Computed values

- K3Y3MnS8 in R-3m: r²SCAN+rVV10 mean electron mass 1.30 m_e
- C30H20Cl2 in P-1: r²SCAN+rVV10 mean electron mass 3.60 m_e
- YCuSnS3 in Cmcm: r2SCAN mean electron mass 0.63 m_e
- HfZrGe2O8 in Cm: PBEsol mean electron mass 0.53 m_e
- CsKSnO3 in Cmcm: r2SCAN mean electron mass 0.44 m_e
- C13H17ClN2O in P-1: r²SCAN+rVV10 mean electron mass 4.40 m_e
- AgRh(SO4)2 in C2/m: r2SCAN mean electron mass 1.90 m_e
- Li2CN2 in I4/mmm: r2SCAN mean electron mass 0.74 m_e
- LiAgCaBr4 in Imma: r²SCAN+rVV10 mean electron mass 0.36 m_e
- TlBaVF6 in P3m1: r²SCAN+U mean electron mass 37.00 m_e
- CaCrO4 in Cmcm: r2SCAN mean electron mass 1.60 m_e
- CeCu2P2 in P-3m1: r2SCAN mean electron mass 6.00 m_e